Calculated properties

r²SCAN run on Fe4Al13 phase finished: ΔV/V on formation from the elements = -6.60 %, heat of formation = -313 kJ/mol, ΔE vs. competing phases = -99 kJ/mol, E = 211 GPa, B_0 = 136 GPa, isotropic shear modulus G = 85 GPa
r²SCAN run on AgIn2 with 1 of 8 Ag atoms replaced by Cu and 5 of 16 In atoms by Sn finished: ΔV/V on formation from the elements = -3.92 %, heat of formation = -0.0145 eV/atom, ΔE vs. competing phases = 0.024 eV/atom
r²SCAN run on Ni3Sn2 with 6 of 12 Ni atoms replaced by Au and 3 of 8 Sn atoms by Zn (remark: it fails the test of stability) finished: ΔV/V on formation from the elements = -4.59 %, heat of formation = -0.173 eV/atom, ΔE vs. competing phases = 0.054 eV/atom
r²SCAN run on AgIn with 2 of 10 Ag atoms replaced by Cu and 4 of 10 In atoms by Pb (remark: it fails the test of stability) finished: ΔV/V on formation from the elements = -1.84 %, heat of formation = 0.0666 eV/atom, ΔE vs. competing phases = 0.10 eV/atom
r²SCAN run on Au2Bi phase finished: ΔV/V on formation from the elements = -10.1 %, heat of formation = 5.16 kJ/mol, ΔE vs. competing phases = 5.1 kJ/mol
r²SCAN run on Ni3In7 with 1 of 6 Ni atoms replaced by Au and 6 of 14 In atoms by Pb (remark: it fails the test of stability) finished: ΔV/V on formation from the elements = -6.90 %, heat of formation = -0.0305 eV/atom, ΔE vs. competing phases = 0.13 eV/atom
r²SCAN run on Cu3Al with 9/18 substitution of Cu atoms by Ni finished: ΔV/V on formation from the elements = -6.31 %, heat of formation = -0.328 eV/atom, ΔE vs. competing phases = 0.036 eV/atom
r²SCAN run on Cu7In3 with 2/12 substitution of In atoms by Sn finished: ΔV/V on formation from the elements = -9.50 %, heat of formation = -0.0324 eV/atom, ΔE vs. competing phases = 0.0044 eV/atom